compound; symmetry; system; theory; remark; result
Ag₃LaP₂S₈; C2/c, No. 15; V_La; r²SCAN with HSE06 band edges; -; "number of unpaired spins in charge state -1 0.00; number of unpaired spins in charge state -2 1; number of unpaired spins in charge state -3 0.00"
Ba2SrF6; Immm; electrons; r²SCAN with spin–orbit coupling; -; "(S²σ/τ)_max at T = 300 K subject to abs(S) ≥ 100 μV/K 3.0 ×10¹⁰ W/(m K² s); (S²σ/τ)_max at T = 600 K subject to abs(S) ≥ 100 μV/K 8.3 ×10¹⁰ W/(m K² s); (S²σ/τ)_max at T = 900 K subject to abs(S) ≥ 100 μV/K 18 ×10¹⁰ W/(m K² s)"
YNbPt2Sn2; Pmn21; -; r²SCAN with spin–orbit coupling; The undoped crystal's own electrons and holes change the coefficient by 10 μV/K or more up to 10¹⁸ per cm³ at 600 K and up to 10¹⁹ at 900 K, and the second set's often at heavier doping and lower temperature too. Those values, of which some even have their sign reversed, hang on the gap, and on giving electrons and holes the same relaxation time. HSE06 gives these bands a gap of 0.93 eV; "Seebeck coefficient S_a of the undoped material at 300 K 282 uV/K; Seebeck coefficient S_a of the undoped material at 600 K 110 uV/K; Seebeck coefficient S_a of the undoped material at 900 K 55 uV/K; intrinsic Seebeck coefficient along the b axis at 300 K -1005 uV/K; intrinsic Seebeck coefficient along the b axis at 600 K -374 uV/K; intrinsic Seebeck coefficient along the b axis at 900 K -119 uV/K"
Ti₄CN; P2₁/c, No. 14; -; r2SCAN; -; "ρ 4.74 g cm⁻³; energy relative to the most stable decomposition products 0 meV/atom; cohesive energy 6.30 eV/atom; DOS at E_F 0.53 per eV per atom"